First-principles data

Compound; Symmetry; Theory; Result
Ti2Mg15O14NF4; P2/m; DFT-r2SCAN; "conventional cell volume 701.3 Å³; number of atoms in the cell 72; volume per atom 9.740 Å³"
Tl2BaSn2Te4; C2/m; optB88-vdW; unit cell volume (Z = 2) 679.3 Å³
MgSiO3; C2/m; DFT-PBE; unit cell volume (20 atoms) 207.6 Å³
CeB6; Pm-3m; DFT-PBEsol; "cell volume (Z = 1) 68.39 Å³; volume per atom 9.770 Å³"
In2CaSr2As4; C2/m; DFT-HSE06; unit cell volume (Z = 2) 532.5 Å³
CsIF6; R-3; vdW-DF3-opt2; unit-cell volume (hexagonal axes, 24 atoms) 440.4 Å³
RhPdAs; P4/nmm; DFT-r2SCAN; "conventional cell volume 93.24 Å³; number of atoms in the cell 6"
Cu7InO4; C2/m; vdW-DF2; "volume of the unit cell 386.3 Å³; number of atoms in the cell 24"